{"compound": "zinc blende GeSi", "system": "In_Ge defect", "method": "r2SCAN with HSE06 band edges", "ε(0/1−) − Ev [eV]": 0.14, "Ec − ε(0/1−) [eV]": 0.95}
{"compound": "orthorhombic YGa2", "space_group": "Imma", "method": "DFT-r2SCAN", "main component Vzz of the EFG tensor at Y [×10²¹ V/m²]": 0.49, "yttrium electric field gradient (EFG) asymmetry parameter": 0.91, "main component Vzz of the EFG tensor at Ga [×10²¹ V/m²]": 4.79, "gallium electric field gradient (EFG) asymmetry parameter": 0.03, "unsigned quadrupole coupling constant (QCC) of Ga [MHz]": 19.8, "highest zero-field quadrupole resonance frequency of the Ga nuclei [MHz]": 9.90}
{"compound": "orthorhombic LuSi", "space_group": "Cmcm", "method": "vdW-DF3-opt2", "formation energy per atom [eV per atom]": -0.81}
{"compound": "K2SnCl2I4", "space_group": "C2/m", "method": "r2SCAN+D3(BJ)-ATM", "remark": "doubtful", "⟨ε∞⟩": 3.756, "static refractive index n(0) averaged over directions": 1.938}
{"compound": "orthorhombic Ba6Mg7H26", "space_group": "Immm", "system": "free carriers (electrons)", "method": "r2SCAN with spin–orbit coupling", "thermopower S with 1e+18 carriers/cm³ at 600 K [μV/K]": -630, "thermopower S with 1e+19 carriers/cm³ at 600 K [μV/K]": -432, "thermopower S with 1e+20 carriers/cm³ at 600 K [μV/K]": -234, "thermopower S with 1e+21 carriers/cm³ at 600 K [μV/K]": -50}
{"compound": "Y3S4", "space_group": "Cmmm", "method": "DFT-r2SCAN", "bulk modulus B [GPa]": 68}
{"compound": "ScPuSe2", "space_group": "R-3m", "method": "DFT-r2SCAN", "imaginary dielectric function ε2 (interband only) at 3 eV": 1.8, "imaginary dielectric function ε2 (interband only) at 5 eV": 8.0}
{"compound": "alpha-Al2O3", "system": "Mg_Al-Hf_Al associate", "method": "DFT-r2SCAN", "ε(0/1−) − Ev [eV]": 6.42, "ε(1−/2−) − Ev [eV]": 6.99}
{"compound": "K8As2Te", "space_group": "Immm", "method": "r2SCAN+rVV10", "calculated minimum direct band gap [eV]": 0.93, "calculated band gap including spin-orbit coupling [eV]": 0.89}
{"compound": "α-Ni2P2O7", "method": "r2SCAN+U", "electron band mass [mₑ]": 48.00}
{"compound": "ScRhZnAl", "space_group": "F-43m", "method": "DFT-r2SCAN", "magnetic moment per atom [μ_B/atom]": 0.00}
{"compound": "tetragonal CoPd5As", "space_group": "P4/mmm", "method": "DFT-r2SCAN", "formation energy per atom [eV per atom]": -0.22}
{"compound": "tetragonal CuPN2", "space_group": "I-42d", "method": "r2SCANh", "volume [Å³/atom]": 9.5}
{"compound": "Zr4PdAg", "space_group": "P4/mmm", "method": "DFT-r2SCAN", "CIELAB lightness L*": 82, "redness (a*)": 3, "b* (CIELAB color)": -1, "C*ab": 3}
{"compound": "orthorhombic Li2SnSSe2", "space_group": "Imm2", "method": "DFT-PBEsol", "remark": "without LO-TO splitting", "highest phonon wavenumber at q = 0 (without LO–TO splitting) [cm⁻¹]": 357}
{"compound": "monoclinic Rb2HoPuTe4", "space_group": "P2/m", "method": "r2SCAN+rVV10", "remark": "4f levels left out", "E_above_hull [meV/atom]": 1, "density ρ [g/cm3]": 6.04, "M_tot (excl. 4f) [μB per formula unit]": 0.00}